Computed values

Heusler YPd2Sn, (110) face, 4.7 Å film / DFT-HSE06 (remark: doubtful: it includes the strain energy of another functional's geometry) / surface energy σ 0.99 J/m^2
Im-3m Mo(100)/Fm-3m PbS(100) interface / r2SCAN+rVV10 with HSE06 band edges (remark: this method failed a lab check: a barrier's change between two metals on one substrate) / p-type Schottky barrier height 0.138 eV
SrGa3Ge (#107) / DFT-r2SCAN / real part of the relative permittivity at 633 nm 3.6 / imaginary part of the dielectric function at 633 nm 23
LaCN2Br (#11) / PET-OMAD-S (machine-learned potential) / formation enthalpy -0.98 eV atom⁻¹
Nb3MoRu2 (#123) / DFT-HSE06 / Hill-averaged shear modulus G_H 111.2 GPa / isotropic Young's modulus in the Voigt–Reuss–Hill (VRH) scheme 290.7 GPa / C11 455.5 GPa / C12 159.0 GPa / C13 146.5 GPa / C33 445.9 GPa
OsSbTe (#14), at 300 K / DFT-r2SCAN / cubic anharmonic force as a percentage of the harmonic force at classical thermal displacements 11 / percent 4-phonon contribution to τ⁻¹ of heat-carrying phonons 4 / percentage contribution of tunneling to thermal conductivity 0.00
Cs3CuCl4 (#31) / r2SCAN+rVV10 / 5p orbital population per Cs atom (occupied states) 6.0 / occupied Cs 5p band center relative to the valence band maximum -8.15 eV / 3d orbital population per Cu atom (occupied states) 9.8 / occupied Cu 3d band center relative to the valence band maximum -0.68 eV / 3p orbital population per Cl atom (occupied states) 5.8 / occupied Cl 3p band center relative to the valence band maximum -2.92 eV
As3SeI7 (#8) / r2SCAN+rVV10 / atomic volume 34.9 Å³/atom
Ca2Pt7GaSi3 (#119) / DFT-r2SCAN / hyperbolic window width 0.00 eV / mean interband ε″ (800–2500 nm) 31
Ga2TeSeS (Cc) / r2SCAN+rVV10 / electron DOS effective mass 0.24 m₀ / conduction-band effective DOS at 300 K 2.9e+18 cm^-3 / E_CB2 − E_CB1 0.20 eV / m_h* 0.78 m₀ / m_h* (DOS) 1.1 m₀ / hole effective density of states (Nv) at 300 K 2.8e+19 cm^-3
wurtzite ZnO (P63mc), P on Zn's site, in the growth that favours it most / r2SCAN with HSE06 band edges (remark: further charges may be stable) / charge-state +3 formation energy (E_F at the VB maximum) -5.17 eV
Na3NdY2S6 (#12) / DFT-r2SCAN (remark: 4f levels left out) / hull distance 4 meV atom⁻¹ / mass per unit volume 3.47 g/cc
VNiPd14 (#123) / DFT-r2SCAN / magnetic polarization J 0.10 T
Pb2RuTaO6 (P4/mmm), -1% biaxial strain in the (110) plane / PET-OMat-S (machine-learned potential) / atomic volume 13.1 Å³/atom
Tl2CuHgCl6 (#12) / r2SCAN+U+rVV10 / shortest Cu–Cl distance 2.29 angstrom / shortest Hg–Cl distance 2.35 angstrom / shortest Tl–Cl distance 3.15 angstrom
Hf2FeCu3Al2 (#156) / DFT-r2SCAN / log-log slope of magnetic moment versus volume 2.34 / bulk modulus of elasticity 141 GPa